SevenNet-l3i5+D3(BJ) (machine-learned potential) predicts that TaCuO3 in R-3c has a cell volume V (hexagonal axes, 30 atoms) of 332.9 Å³.
r2SCAN+D3(BJ) gives HfTa2S4Te2 in P3m1 a cell volume V (Z = 1) of 200.4 Å³.
EAM (force field) predicts that CuPdTa in P-6m2 has a cell volume V of 46.03 Å³, a number of atoms in the cell of 3 and a volume per atom of 15.34 Å³.
MACE-MPA-0 (machine-learned potential) gives AlSc3Ga4O12 in P1 a cell volume V (Z = 1) of 233.6 Å³.
r2SCAN+rVV10 predicts that In2EuAs2 in P63/mmc has a cell volume V (Z = 2) of 273.5 Å³.
HSE06 hybrid DFT gives Fe3CrZr2 in R-3m (remark: not the ground state; doubtful) a cell volume V (hexagonal axes) of 300.4 Å³ and a number of formula units Z of 3.
MACE-MPA-0 (machine-learned potential) gives Ga3YN4 in R-3m a cell volume V (hexagonal axes, 48 atoms) of 524.5 Å³.
vdW-DF2 predicts that orthorhombic SnAg8Se6 (remark: it relaxed far from the starting structure) has a cell volume V of 814.5 Å³, a number of atoms in the cell of 30 and a volume per atom of 27.15 Å³.
r2SCAN0 gives Cd2Si2PAs3 in C2 a cell volume V (16 atoms) of 365.6 Å³.
LC-ωPBE gives IrPbRbH6 in F-43m a cell volume V of 480.6 Å³ and a number of formula units Z of 4.
GGA-PBEsol gives V2NiSe4 in P-1 a cell volume V of 114.8 Å³ and a number of formula units Z of 1.
r2SCAN meta-GGA predicts that ZnCu6O8 in Fm-3m has a cell volume V of 732.0 Å³ and a number of atoms in the cell of 60.